{"compound": "elemental bismuth", "space_group": "C2/m", "method": "r2SCAN+rVV10", "interband part of Im ε(ω) at a photon energy of 0.5 eV": 34, "interband part of Im ε(ω) at a photon energy of 0.75 eV": 22, "interband part of Im ε(ω) at a photon energy of 1 eV": 18, "interband part of Im ε(ω) at a photon energy of 1.25 eV": 16, "interband part of Im ε(ω) at a photon energy of 1.5 eV": 17, "interband part of Im ε(ω) at a photon energy of 2 eV": 17}
{"compound": "CoPd₂(100) surface", "space_group": "C2/m", "system": "9.7 Å film", "method": "GGA-PBEsol", "computed band gap [eV]": 0.00}
{"compound": "ordered Ge₂.₅Si₂.₅C", "space_group": "Cm", "method": "r²SCAN", "distance from silicon to the closest atom in its first coordination shell [angstrom]": 1.979, "maximum first-shell Si–neighbour separation r_max [angstrom]": 2.480}
{"compound": "Hf₂Ti₃Pt", "space_group": "R-3m", "method": "r²SCAN", "density [g/cm3]": 10.55, "average nearest-neighbour interatomic distance [angstrom]": 2.776, "unit-cell parameter a [angstrom]": 5.495, "length of lattice vector c [angstrom]": 12.56, "average nearest-neighbor distance at the 6-coordinate Ti site [angstrom]": 2.707}